DFT results

Crystal	Symmetry	Method	Result
Sr₂Au₄AlSn₃	P4̄m2, tetragonal	r²SCAN	Sr 4d contribution to N(E_F) in states per eV per Sr atom 0.40; Au 5d contribution to N(E_F) in states per eV per Au atom 0.10; Al 3p contribution to N(E_F) in states per eV per Al atom 0.41; Sn 5s contribution to N(E_F) in states per eV per Sn atom 0.048; Sn 5p contribution to N(E_F) in states per eV per Sn atom 0.48
Sr₅GaGe₂	I4/mcm, tetragonal	r²SCAN	Sr 4d contribution to N(E_F) in states per eV per Sr atom 0.21; Ga 4s contribution to N(E_F) in states per eV per Ga atom 0.003; Ga 4p contribution to N(E_F) in states per eV per Ga atom 0.71; Ge 4s contribution to N(E_F) in states per eV per Ge atom 0.002; Ge 4p contribution to N(E_F) in states per eV per Ge atom 0.44
Nb₂Ru₃Pt₃	Pmmm, orthorhombic	r²SCAN	Nb 4d contribution to N(E_F) in states per eV per Nb atom 0.25; Ru 4d contribution to N(E_F) in states per eV per Ru atom 0.61; Pt 5d contribution to N(E_F) in states per eV per Pt atom 0.26
W₃B	Cmcm, orthorhombic	r²SCAN	W 5d contribution to N(E_F) in states per eV per W atom 0.59; B 2p contribution to N(E_F) in states per eV per B atom 0.067
Hf₃CN₂	P3̄m1, trigonal	r²SCAN	Hf 5d contribution to N(E_F) in states per eV per Hf atom 0.39; C 2p contribution to N(E_F) in states per eV per C atom 0.11; N 2p contribution to N(E_F) in states per eV per N atom 0.10
Ca₁₂PtZn₆	Im3̄, cubic	r²SCAN	Ca 3d contribution to N(E_F) in states per eV per Ca atom 0.80; Pt 5d contribution to N(E_F) in states per eV per Pt atom 0.11; Zn 3d contribution to N(E_F) in states per eV per Zn atom 0.007
Ba₃In₂Si₃	Cmcm, orthorhombic	r²SCAN	Ba 5d contribution to N(E_F) in states per eV per Ba atom 0.24; In 5s contribution to N(E_F) in states per eV per In atom 0.016; In 5p contribution to N(E_F) in states per eV per In atom 0.075; Si 3p contribution to N(E_F) in states per eV per Si atom 0.20
Y3FeCo6Ni2	R-3m	r²SCAN	Y 4d contribution to N(E_F) in states per eV per Y atom 0.42; Fe 3d contribution to N(E_F) in states per eV per Fe atom 0.63; Co 3d contribution to N(E_F) in states per eV per Co atom 0.85; Ni 3d contribution to N(E_F) in states per eV per Ni atom 0.61
La₈CoGa₂	C2/m, monoclinic	r²SCAN	La 5d contribution to N(E_F) in states per eV per La atom 0.77; La 4f contribution to N(E_F) in states per eV per La atom 0.092; Co 3d contribution to N(E_F) in states per eV per Co atom 0.46; Ga 4s contribution to N(E_F) in states per eV per Ga atom 0.021; Ga 4p contribution to N(E_F) in states per eV per Ga atom 0.24
Nb₆C₅O	C2/m, monoclinic	r²SCAN	Nb 4d contribution to N(E_F) in states per eV per Nb atom 0.68; C 2p contribution to N(E_F) in states per eV per C atom 0.14; O 2p contribution to N(E_F) in states per eV per O atom 0.14
Zr2Rh5Ge	Pbam	r²SCAN	Zr 4d contribution to N(E_F) in states per eV per Zr atom 0.14; Rh 4d contribution to N(E_F) in states per eV per Rh atom 0.57; Ge 4s contribution to N(E_F) in states per eV per Ge atom 0.023; Ge 4p contribution to N(E_F) in states per eV per Ge atom 0.15
Dy₂CoGa₈	P4/mmm, tetragonal	r²SCAN	Dy 5d contribution to N(E_F) in states per eV per Dy atom 0.35; Co 3d contribution to N(E_F) in states per eV per Co atom 0.65; Ga 4s contribution to N(E_F) in states per eV per Ga atom 0.066; Ga 4p contribution to N(E_F) in states per eV per Ga atom 0.19
ZrMoZn	R-3m	r²SCAN	Zr 4d contribution to N(E_F) in states per eV per Zr atom 0.84; Mo 4d contribution to N(E_F) in states per eV per Mo atom 0.77; Zn 3d contribution to N(E_F) in states per eV per Zn atom 0.020
Ti₃Co₂Ni	P4/mmm, tetragonal	r²SCAN	Ti 3d contribution to N(E_F) in states per eV per Ti atom 1.16; Co 3d contribution to N(E_F) in states per eV per Co atom 0.27; Ni 3d contribution to N(E_F) in states per eV per Ni atom 0.83
BaNiAl₄	Cmcm, orthorhombic	r²SCAN	Ba 5d contribution to N(E_F) in states per eV per Ba atom 0.46; Ni 3d contribution to N(E_F) in states per eV per Ni atom 0.26; Al 3p contribution to N(E_F) in states per eV per Al atom 0.28
Ti₄Au₃Al₂	C2/m, monoclinic	r²SCAN	Ti 3d contribution to N(E_F) in states per eV per Ti atom 0.91; Au 5d contribution to N(E_F) in states per eV per Au atom 0.090; Al 3p contribution to N(E_F) in states per eV per Al atom 0.19
PrZn₅	P6/mmm, hexagonal	r²SCAN	Pr 5d contribution to N(E_F) in states per eV per Pr atom 0.87; Zn 3d contribution to N(E_F) in states per eV per Zn atom 0.007
La₈Co₃Ni₂	C2/m, monoclinic	r²SCAN	La 5d contribution to N(E_F) in states per eV per La atom 0.85; La 4f contribution to N(E_F) in states per eV per La atom 0.084; Co 3d contribution to N(E_F) in states per eV per Co atom 0.26; Ni 3d contribution to N(E_F) in states per eV per Ni atom 0.26
Nb₂Mn₃Ga	C2, monoclinic	r²SCAN	Nb 4d contribution to N(E_F) in states per eV per Nb atom 0.92; Mn 3d contribution to N(E_F) in states per eV per Mn atom 0.62; Ga 4s contribution to N(E_F) in states per eV per Ga atom 0.037; Ga 4p contribution to N(E_F) in states per eV per Ga atom 0.23
Pd₅CuAu₆	Cmmm, orthorhombic	r²SCAN	Pd 4d contribution to N(E_F) in states per eV per Pd atom 0.33; Cu 3d contribution to N(E_F) in states per eV per Cu atom 0.061; Au 5d contribution to N(E_F) in states per eV per Au atom 0.13
HfCo₂Zn	Fm3̄m, cubic	r²SCAN	Hf 5d contribution to N(E_F) in states per eV per Hf atom 0.38; Co 3d contribution to N(E_F) in states per eV per Co atom 0.41; Zn 3d contribution to N(E_F) in states per eV per Zn atom 0.018
La₂PdAl	P4/mmm, tetragonal	r²SCAN	La 5d contribution to N(E_F) in states per eV per La atom 0.54; La 4f contribution to N(E_F) in states per eV per La atom 0.070; Pd 4d contribution to N(E_F) in states per eV per Pd atom 0.14; Al 3p contribution to N(E_F) in states per eV per Al atom 0.36
Zr₂Ni₂Sn	P4/mbm, tetragonal	r²SCAN	Zr 4d contribution to N(E_F) in states per eV per Zr atom 0.58; Ni 3d contribution to N(E_F) in states per eV per Ni atom 0.29; Sn 5s contribution to N(E_F) in states per eV per Sn atom 0.020; Sn 5p contribution to N(E_F) in states per eV per Sn atom 0.19
VGaAl	Cmmm, orthorhombic	r²SCAN	V 3d contribution to N(E_F) in states per eV per V atom 0.66; Ga 4s contribution to N(E_F) in states per eV per Ga atom 0.031; Ga 4p contribution to N(E_F) in states per eV per Ga atom 0.11; Al 3p contribution to N(E_F) in states per eV per Al atom 0.096